Computed values

1. MnRbF6 [Fm-3m, no. 225]: r2SCAN+U unit cell volume (32 atoms) 758.7 Å³
2. YBC2N2 [R-3m]: r2SCAN+rVV10 unit cell volume (hexagonal axes, Z = 3) 264.8 Å³
3. FeLuKCl6 [P312, no. 149]: PBEsol unit cell volume 252.0 Å³, number of formula units Z 1, volume per atom 28.00 Å³
4. Au3Mg [Cmcm, no. 63]: r2SCAN cell volume (Z = 16) 1104 Å³